Q: What does PBEsol give for HfCuRhIn in F-43m, No. 216?
A: The lowest optical phonon frequency at Γ (imaginary shown as negative) is 107.4 1/cm, the electron-phonon coupling constant λ is 0.570 and the average distance an electron travels between collisions at 300 K is 3.124 nm.